interstitial H at the NiGe(212)/Ge(001) interface, incorporated dose: 1.55x10^14 at/cm2
functional: r²SCAN
remark: the Fermi level reaches a band edge; an idealized interface; this method failed its lab check
shift of the electron barrier (doped less clean): -0.07 eV

Sn in place of Ge or Si at the interface of CoSi2(001) on Si0.5Ge0.5(001), 1.62×10¹⁴ per cm²
functional: HSE
remark: an idealized interface; the same calculation in r2SCAN failed its lab check
shift of the electron barrier (doped less clean): 0.00 eV